Computed values

PBEsol+SOC gives NdPd2Sn2 (I4/mmm) a largest spin moment on one atom of 3.129 μB and a largest orbital moment on one atom, in size of 2.789 μB.
r²SCAN gives Cu at infinite dilution in Zr3AlC2 MAX phase (remark: it replaces Al; with a chemical potential of -0.73 eV for the replaced atom) a heat of solution from its element of 0.66 eV.
r²SCAN+rVV10 gives SnTaTe2 (P-6m2) a states at Fermi level with spin-orbit coupling of 0.46 per eV per atom.
r²SCAN+rVV10 and PBEsol+U predicts that ZnMnGa4Se8 (C2) has an elastic constant (C11) of 79.8 GPa, an elastic constant (C12) of 36.5 GPa, an elastic constant (C13) of 14.4 GPa, an elastic constant (C22) of 68.3 GPa, an elastic constant (C23) of 36.6 GPa and an elastic constant (C33) of 79.8 GPa.
HSE03 predicts that scandium dioxide (ScO2) (P-1) has a volume of 11 Å³/atom.
TPSSh predicts that ordered In0.2Al0.8Sb0.8As0.2 (Cm) has a calculated smallest direct gap of 1.565 eV.
HSE06 gives ordered NaIn1.5Ga0.5Br3 (C2/m) a calculated band gap of 2.1 eV.
r²SCAN gives RbAcTiO4 (P21/m) a hole mass (along b) of 4.0 m_e and a hole mass (along a) of 6.6 m_e.